First-principles data

formula & space group & measured & theory & result \\
\hline
Sc$_2$Ti$_4$O$_9$ & Cc & - & r2SCAN+U and HSE06 & high-frequency dielectric constant 4.99; phonon contribution to the static permittivity 12.9; RI 2.23; double refraction 0.050; sub-bandgap reflectance 0.146; α$_{el}$ 22.8 Å³ per formula unit \\
WMoTe$_2$Se$_2$ & P$\bar{6}$m2 & - & r2SCAN and r2SCAN+rVV10 & high-frequency dielectric constant 14.0; phonon contribution to the static permittivity 0.68; RI 3.74; double refraction 1.434; sub-bandgap reflectance 0.334; α$_{el}$ 26.8 Å³ per formula unit \\
Fe(SO4)F & C2/c & - & hybrid DFT (HSE06) & high-frequency dielectric constant 3.14; RI 1.77; double refraction 0.096; sub-bandgap reflectance 0.078; α$_{el}$ 8.25 Å³ per formula unit \\
BaMg2(PO4)2 & R-3 & - & hybrid DFT (HSE06) & high-frequency dielectric constant 2.69; RI 1.64; double refraction 0.003; sub-bandgap reflectance 0.059; α$_{el}$ 13.5 Å³ per formula unit \\
W$_3$MoTe$_4$Se$_4$ & P3m1 & - & hybrid DFT (HSE06) & high-frequency dielectric constant 13.2; RI 3.63; double refraction 1.383; sub-bandgap reflectance 0.322; α$_{el}$ 52.9 Å³ per formula unit \\
WMoTe2S2 & P-6m2 & - & hybrid DFT (HSE06) & high-frequency dielectric constant 13.6; RI 3.68; double refraction 1.534; sub-bandgap reflectance 0.328; α$_{el}$ 24.9 Å³ per formula unit \\
Ca$_2$Sn$_3$O$_8$ & R$\bar{3}$m & - & DFT (r2SCAN) & high-frequency dielectric constant 3.43; wavenumber of the lowest optical phonon at the Γ point 100 cm⁻¹; top of the phonon spectrum at Γ with the LO–TO correction applied 659 cm⁻¹ \\
aluminum sulfide & R$\bar{3}$c & - & hybrid DFT (HSE06) & high-frequency dielectric constant 6.35; RI 2.52; double refraction 0.035; sub-bandgap reflectance 0.187; α$_{el}$ 13.2 Å³ per formula unit \\
CuAu-I In$_{0.5}$Al$_{0.5}$As & - & - & HSEsol & high-frequency dielectric constant 9.53; wavenumber of the lowest optical phonon at the Γ point 76 cm⁻¹; top of the phonon spectrum at Γ with the LO–TO correction applied 377 cm⁻¹ \\
CuAlSeS & I2$_1$2$_1$2$_1$ & - & hybrid DFT (HSE06) & high-frequency dielectric constant 5.89; RI 2.43; double refraction 0.004; sub-bandgap reflectance 0.173; α$_{el}$ 11.8 Å³ per formula unit \\
Zr$_{15}$VO$_{32}$ & P1 & - & r2SCAN+U and HSE06 & high-frequency dielectric constant 4.58; phonon contribution to the static permittivity 15.3; RI 2.14; double refraction 0.067; sub-bandgap reflectance 0.132; α$_{el}$ 73.2 Å³ per formula unit \\
BiGeSbO$_6$ & P312 & - & hybrid DFT (HSE06) & high-frequency dielectric constant 4.42; RI 2.10; double refraction 0.004; sub-bandgap reflectance 0.126; α$_{el}$ 14.6 Å³ per formula unit \\
MgBeTe$_2$ & I$\bar{4}$2d & - & r2SCANh & high-frequency dielectric constant 5.76; wavenumber of the lowest optical phonon at the Γ point 71 cm⁻¹; top of the phonon spectrum at Γ with the LO–TO correction applied 453 cm⁻¹ \\
BaCaZnS$_3$ & Cmcm & - & DFT (r2SCAN) & high-frequency dielectric constant 4.81; phonon contribution to the static permittivity 7.21; RI 2.19; double refraction 0.072; sub-bandgap reflectance 0.140; α$_{el}$ 19.7 Å³ per formula unit \\
aluminum nitride & R3m & AlN (P63mc): electronic permittivity = 4.6; AlN (wurtzite, P63mc): refractive index = 2.15 (300 K, infrared) & DFT (r2SCAN) & high-frequency dielectric constant 4.25; phonon contribution to the static permittivity 3.84; RI 2.06; double refraction 0.018; sub-bandgap reflectance 0.120; α$_{el}$ 2.59 Å³ per formula unit \\
NdOF & Pnma & NdOF (phase not stated): refractive index = 1.82 (at 589 nm) & DFT (r2SCAN) & high-frequency dielectric constant 3.61; phonon contribution to the static permittivity 11.9; RI 1.90; double refraction 0.008; sub-bandgap reflectance 0.096; α$_{el}$ 4.63 Å³ per formula unit \\